Calculated properties

According to r²SCAN+rVV10, pyrite-type PdSb₂ (100) on rhombohedral AgInO₂ (01-12) has a shortest nearest-neighbour distance across the interface of 2.76 Å and an interfacial dipole of -0.218 eV.
According to HSE06, K₂LiFeH₆ (space group P-3m1) has a computed energy gap of 3.50 eV.
At the r²SCAN+rVV10 level, amorphous 24.2Ta₂O₅·47.2ZrO₂·28.6HfO₂ (remark: a learned potential made the glass) shows a Cahill-Pohl minimum thermal conductivity at 300 K of 0.89 W/(m K), a glass-limit thermal conductivity from Cahill's formula for T ≫ ΘD of 0.98 W/(m K), a longitudinal acoustic (LA) sound velocity vLA of 4.75 km/s and a shear sound velocity of 2.45 km/s.
At the HSE06 level, Sn on Hf's site next to W on Hf's site in monoclinic HfO2 (space group P21/c) shows a net magnetic moment of the defect with charge +2 of 0 Bohr magnetons, a net magnetic moment of the defect with charge +1 of 1 Bohr magnetons, a net magnetic moment of the defect with charge 0 of 2 Bohr magnetons and a net magnetic moment of the defect with charge -2 of 2 Bohr magnetons.
According to r2SCAN, the (110) surface of ScAlN2 (space group Pmc21) (ending in ScAlN2 over ScAlN2) has an E_surf of 1.72 J/m².
According to r²SCAN+U, SrCoO₃ (strontium cobaltite) (space group C2/c) (remark: has imaginary modes; without LO-TO splitting) has a top zone-centre optical mode of 678 1/cm.
According to r2SCAN, ZrZnSi (space group Pnma) has an interband contribution to ε2 at 3 eV of 17 and an interband contribution to ε2 at 5 eV of 13.
At the r2SCAN level, HgSc2S4 (space group Fd-3m) shows an electron DOS mass mde of 0.14 mₑ, an effective density of states for electrons at T = 300 K of 1.3e+18 cm⁻³, an energy of the next conduction band above the lowest one of 1.33 eV, a mh* of 0.78 mₑ, a m*_DOS,h of 2.1 mₑ and an effective density of states in the valence band at 300 K of 7.4e+19 cm⁻³.
According to r²SCAN + SOC, YMnInS₃ (space group Cmcm) has a magnetocrystalline anisotropy K of 0.056 MJ/m³ and an E_MAE of 0.052 meV per magnetic atom.
According to r²SCAN+rVV10, ScTe₂ (space group Immm) has an interband contribution to ε2 at 0.5 eV of 14, an interband contribution to ε2 at 0.75 eV of 12, an interband contribution to ε2 at 1 eV of 11, an interband contribution to ε2 at 1.25 eV of 9.6, an interband contribution to ε2 at 1.5 eV of 6.7 and an interband contribution to ε2 at 2 eV of 5.6.
According to r²SCAN+rVV10, LuHCl (space group R-3m) has a position of the reflectivity dip of 740 nm and a reflectivity at the dip of 24 %.
According to r2SCAN, holes trapped by the film itself in a-Nb₂₈.₅₇O₇₁.₄₃ (mean across sites) (remark: the same calculation in HSE06 failed its lab check; a learned potential made the glass) has a (2+/+) defect level above the top of the valence band of 1.17 eV, a (+/0) defect level above the top of the valence band of 0.45 eV and a (2+/0) defect level above the top of the valence band of 0.81 eV.
According to r²SCAN+rVV10 with HSE06 band edges, a fluorine atom occupying a selenium lattice site (FSe) in GeAsSe (space group Pnna) has a ZPL energy for hole capture by the 0 charge state of 1.16 eV, a lattice reorganization energy λ (h⁺ capture, initial q = 0) of 0.62 eV, an average phonon energy for hole capture in charge state 0 of 13 meV, a Huang–Rhys factor (lower bound) for hole capture in the 0 charge state of 49.4, a classical nonradiative hole-trapping barrier (defect charge 0 before capture) of 0.12 eV and an emission peak energy for radiative hole capture in charge state 0 of 0.54 eV.
According to r2SCAN, Ca₄Zn₃ (space group R-3m) has a maximum ρλ over the transport axes of 29.1 ×10⁻¹⁶ Ω m².
At the r²SCAN+U level, Ba₄UTi₃O₁₂ (space group I4/mmm) shows a largest sphere-integrated spin magnetic moment of 0.88 Bohr magnetons.
At the r2SCAN level, WHf₃S₄Se₄ (space group R3m) shows an electronic DOS in a window of about ±0.4 eV centered on the Fermi energy of 0.375 states/eV per atom.